{"compound": "AsPSnZn", "space_group": "I2_12_12_1", "method": "r²SCAN", "dNN(Zn–P) [Å]": 2.38, "dNN(Zn–As) [Å]": 2.46, "dNN(Sn–P) [Å]": 2.54}
{"compound": "In3Rh4Sc", "space_group": "I4/mmm", "method": "r²SCAN", "dNN(Rh–In) [Å]": 2.76, "dNN(Sc–Rh) [Å]": 2.78}
{"compound": "La2Pd3AgGa4", "space_group": "P-4m2", "method": "r²SCAN", "dNN(Pd–Ga) [Å]": 2.49, "dNN(Ag–Ga) [Å]": 2.58, "dNN(La–Ga) [Å]": 3.34}
{"compound": "Ca2Zn2In", "space_group": "Cmmm", "method": "r²SCAN", "shortest Zn–Zn distance [Å]": 2.58, "dNN(Zn–In) [Å]": 2.89, "dNN(Ca–Zn) [Å]": 3.09}
{"compound": "La3Y4", "space_group": "I4/mmm", "method": "r²SCAN", "shortest Y–Y distance [Å]": 3.62, "dNN(La–Y) [Å]": 3.64, "shortest La–La distance [Å]": 3.71}
{"compound": "AlCoGe", "space_group": "P4/nmm", "method": "r²SCAN", "dNN(Co–Ge) [Å]": 2.44, "dNN(Co–Al) [Å]": 2.47}
{"compound": "Ga4Yb", "space_group": "I4/mmm", "method": "r²SCAN", "shortest Ga–Ga distance [Å]": 2.42, "dNN(Yb–Ga) [Å]": 3.26}
{"compound": "Pr8CoGa3", "space_group": "P63mc", "method": "r²SCAN", "dNN(Pr–Co) [Å]": 2.77, "dNN(Pr–Ga) [Å]": 3.07}
{"compound": "KInSiSe2S", "space_group": "C2/m", "method": "r2SCAN+rVV10", "dNN(Si–S) [Å]": 2.18, "dNN(Si–Se) [Å]": 2.23, "dNN(In–Se) [Å]": 2.91, "dNN(K–Se) [Å]": 3.35}
{"compound": "Nb4Ta5V", "space_group": "P4/mmm", "method": "r²SCAN", "dNN(Ta–V) [Å]": 2.79, "dNN(Ta–Nb) [Å]": 2.85}
{"compound": "CuMg2O8P2", "space_group": "P-1", "method": "r2SCAN+U", "dNN(P–O) [Å]": 1.51, "dNN(Cu–O) [Å]": 1.92, "dNN(Mg–O) [Å]": 1.99}
{"compound": "KTlSn2F6", "space_group": "C2/c", "method": "r²SCAN", "dNN(Sn–F) [Å]": 2.04, "dNN(Tl–F) [Å]": 2.53, "dNN(K–F) [Å]": 2.71}
{"compound": "AcC2N4Na", "space_group": "I422", "method": "r²SCAN", "dNN(C–N) [Å]": 1.23, "dNN(Ac–N) [Å]": 2.74, "dNN(Na–N) [Å]": 2.74}
{"compound": "MgNiPt2", "space_group": "Cmmm", "method": "r²SCAN", "dNN(Mg–Pt) [Å]": 2.67, "dNN(Ni–Pt) [Å]": 2.67}
{"compound": "RuTa5", "space_group": "P4/mmm", "method": "r²SCAN", "dNN(Ta–Ru) [Å]": 2.77, "shortest Ta–Ta distance [Å]": 2.84}
{"compound": "BaPt6Ga12", "space_group": "R-3m", "method": "r²SCAN", "dNN(Pt–Ga) [Å]": 2.52, "dNN(Ba–Ga) [Å]": 3.32}
{"compound": "AsC2Sc6Se3", "space_group": "C2/m", "method": "r²SCAN", "dNN(Sc–C) [Å]": 2.30, "dNN(Sc–As) [Å]": 2.62, "dNN(Sc–Se) [Å]": 2.65}
{"compound": "Sc3RuRh2Al3", "space_group": "P-62m", "method": "r²SCAN", "dNN(Ru–Al) [Å]": 2.55, "dNN(Rh–Al) [Å]": 2.69, "dNN(Sc–Rh) [Å]": 2.77}
{"compound": "BiPSc4Te2", "space_group": "P2/m", "method": "r²SCAN", "dNN(Sc–P) [Å]": 2.64, "dNN(Sc–Bi) [Å]": 2.89, "dNN(Sc–Te) [Å]": 2.91}
{"compound": "Ca4Ga5Rh9", "space_group": "R-3m", "method": "r²SCAN", "dNN(Rh–Ga) [Å]": 2.48, "dNN(Ca–Rh) [Å]": 3.05, "dNN(Ca–Ga) [Å]": 3.21}
{"compound": "Al3La2Sn", "space_group": "Pmm2", "method": "r²SCAN", "shortest Al–Al distance [Å]": 2.54, "dNN(Al–Sn) [Å]": 2.66, "dNN(La–Al) [Å]": 3.36}
{"compound": "Ni2Pt3", "space_group": "P-1", "method": "r²SCAN", "dNN(Ni–Pt) [Å]": 2.55}
{"compound": "cubic Br3CsSn", "space_group": "Pm-3m", "method": "r2SCAN+rVV10", "dNN(Sn–Br) [Å]": 2.89, "dNN(Cs–Br) [Å]": 4.08}
{"compound": "Fr2Te3Ti", "space_group": "Cmcm", "method": "r2SCAN+rVV10", "dNN(Ti–Te) [Å]": 2.58, "dNN(Fr–Te) [Å]": 3.86}
{"compound": "La3S7Sc2", "space_group": "C2/m", "method": "r²SCAN", "dNN(Sc–S) [Å]": 2.51, "dNN(La–S) [Å]": 2.83}
{"compound": "CsVP2S7", "space_group": "C2", "method": "r²SCAN", "dNN(P–S) [Å]": 2.01, "dNN(V–S) [Å]": 2.42, "dNN(Cs–S) [Å]": 3.62}
{"compound": "AsNaPb", "space_group": "P6_3mc", "method": "r2SCAN+rVV10", "dNN(Pb–As) [Å]": 2.81, "dNN(Na–As) [Å]": 2.94}
{"compound": "As2O16Rb4U3", "space_group": "P2_1/m", "method": "r²SCAN", "dNN(As–O) [Å]": 1.65, "dNN(U–O) [Å]": 1.82, "dNN(Rb–O) [Å]": 2.78}
{"compound": "Ba2HgCdPb2", "space_group": "P3m1", "method": "r²SCAN", "dNN(Cd–Pb) [Å]": 3.04, "dNN(Hg–Pb) [Å]": 3.04, "dNN(Ba–Pb) [Å]": 3.52, "dNN(Ba–Hg) [Å]": 3.53}
{"compound": "Bi3NiSr", "space_group": "Pmn2_1", "method": "r2SCAN+rVV10", "dNN(Ni–Bi) [Å]": 2.57, "dNN(Sr–Ni) [Å]": 3.31}
{"compound": "C16H12I2N4", "space_group": "P2_1/c", "method": "r2SCAN+rVV10", "dNN(C–H) [Å]": 1.08, "shortest N–N distance [Å]": 1.26, "dNN(C–N) [Å]": 1.33, "shortest C–C distance [Å]": 1.38, "dNN(C–I) [Å]": 2.11}
{"compound": "NpPaRb2Se4", "space_group": "P2/m", "method": "r2SCAN+rVV10", "dNN(Pa–Se) [Å]": 2.91, "dNN(Np–Se) [Å]": 2.96, "dNN(Rb–Se) [Å]": 3.39}